We ran r2SCAN meta-GGA on a sheet of Ge2TeSe and found that its orientationally averaged effective hole mass (harmonic average) is 0.199 m0. We ran DFT (PBEsol) on alpha-NaFeO2-type NaInO2 (R-3m) (on the lattice of CuInO2) (remark: doubtful) and found that its orientationally averaged effective hole mass (harmonic average) is 1.729 m0. We ran DFT (PBE) on monoclinic Ta2YLaO8 (P2, #3) (sheared by +4.5% between the [010] and [100] axes) and found that its orientationally averaged effective hole mass (harmonic average) is 2.442 m0, its strain energy is 4.805 meV/atom and its shearing stress (τ) is 2.542 GPa. When CsCl-type RbI is calculated with SCAN, the orientationally averaged effective hole mass (harmonic average) is 0.914 m0.